With LDA (VWN), we obtain for NiCo5Ge3 in P63/mcm (remark: doubtful: the smearing may have much effect on the result; another spin order may be lower) a total magnetic moment per formula unit of 0.78 μB.

Calculations on LiBSe2 in I-42d with r²SCAN yield a total spin moment per formula unit of 0.00 μB.

With WC, we obtain for the Ta-Mn-Ni compound TaMnNi2 in P4/mmm, #123 a magnetic moment of 1.79 μB/formula unit.

Calculations on the Fe-Ag compound FeAg in R-3m, #166 with r²SCAN (remark: another spin order may be lower) yield a net magnetic moment of 2.98 μB/formula unit.

Calculations on 6H-BaFeO3 in P63/mmc with r²SCAN+rVV10 (remark: the magnetic order is undecided) yield a total magnetic moment per formula unit of 3.33 μB.

With r²SCAN+rVV10, we obtain for PbGe2S3 in P21/c, #14 a magnetic moment per formula unit of 0.00 μB.

Calculations on tantalum nickel selenide (Ta3NiSe) in P4/nmm, #129 with r²SCAN+rVV10 yield a net magnetic moment of 0.00 μB per formula unit.

With GGA-PBE, we obtain for mercury titanium oxide (Hg3Ti5O12) in P2, #3 a total spin moment of 0.00 μB/formula unit.

With r²SCAN+U, we obtain for actinium tungsten oxide (Ac5W2O12) in P1, #1 a total magnetic moment of 0.00 μB per formula unit.

With r²SCAN, we obtain for the Nb-Ni-Cu compound Nb6NiCu in Pm-3, #200 (remark: the magnetic order is undecided) a total spin moment per formula unit of 0.71 μB.

With mBEEF, we obtain for LaCr2SiGeC in P4mm, #99 (remark: another spin order may be lower) a net moment of 2.85 μB per formula unit.

Calculations on potassium lithium oxide (KLiO) in P4/nmm, #129 with HSE06+D3 yield a net magnetic moment of 0.00 μB per formula unit.